Computed values

We ran SevenNet-0+D3(BJ) (machine-learned potential) on K₅H₃F₂ in C2/m, no. 12 and found that its unit-cell volume is 410.9 Å³ and its number of atoms in the cell is 20.
When C₁₄H₈S₆ in P2₁/c, no. 14 is calculated with r2SCAN+D4, the cell volume is 1448 Å³ and the number of formula units Z is 4.
When Hf₅CPN₃ in Cm, no. 8 is calculated with GGA-PBE, the volume of the unit cell is 262.3 Å³ and the number of formula units Z is 2.
We ran r²SCAN on AuCrTe₂ in R3̄m, no. 166 and found that its unit-cell volume (hexagonal axes) is 340.9 Å³ and its number of formula units Z is 3.